Within HSE06, ZrPtCoZn (space group #119) (remark: another spin order may be lower) is found to have a total spin moment per formula unit of 1.00 μB.

RePtSe$_{2}$Te$_{2}$ (space group #164) was studied in r2SCAN (remark: another spin order may be lower), where its total spin moment per formula unit equals 1.60 μB.

Within r2SCAN, TiCrV2O8 (space group C2/m) (remark: another spin order may be lower) is found to have a total spin moment per formula unit of 4.00 μB.

Sc$_{3}$CoZn$_{2}$ (space group #123) was studied in PBEsol, where its total spin moment per formula unit equals 0.34 μB.

LiMnRuO$_{4}$ (space group #74) was studied in r2SCAN, where its total spin moment per formula unit equals 1.99 μB.

Within r2SCAN, Y$_{7}$B$_{3}$ (space group #63) is found to have a total spin moment per formula unit of 0.00 μB.

Within r2SCAN, RhCo2Al3 (space group P4/mmm) (remark: other calculations of this phase find no net moment) is found to have a total spin moment per formula unit of 0.59 μB.

Mg$_{2}$Co$_{5}$NiC$_{2}$ (space group #123) was studied in r2SCAN, where its total spin moment per formula unit equals 0.00 μB.

V$_{2}$SnS$_{4}$Se$_{2}$ (space group #156) was studied in r²SCAN+rVV10 (remark: another spin order may be lower), where its total spin moment per formula unit equals 2.05 μB.

SnSb$_{2}$Te$_{3}$ (space group #164) was studied in r²SCAN+rVV10, where its total spin moment per formula unit equals 0.00 μB.

Within r2SCAN, RhNi$_{2}$Pt$_{2}$ (space group #12) (remark: another spin order may be lower) is found to have a total spin moment per formula unit of 3.39 μB.

WC-type VN (space group #187) was studied in PBEsol, where its total spin moment per formula unit equals 0.00 μB.

NbCo5 (space group Cmmm) was studied in r2SCAN, where its total spin moment per formula unit equals 6.51 μB.

Within PBEsol, HfZr$_{2}$TiSe$_{8}$ (space group #25) (remark: another spin order may be lower) is found to have a total spin moment per formula unit of 0.61 μB.

Within r2SCAN, Ba$_{3}$AgBi$_{4}$O$_{12}$ (space group #139) is found to have a total spin moment per formula unit of 0.00 μB.

Within LDA (VWN), Fe$_{9}$Al$_{2}$Zn (space group #164) (remark: another spin order may be lower) is found to have a total spin moment per formula unit of 19.69 μB.